Calculated properties

[r²SCAN] LaPt12 (I4/mmm, no. 139): magnetic moment = 0.00 μB/formula unit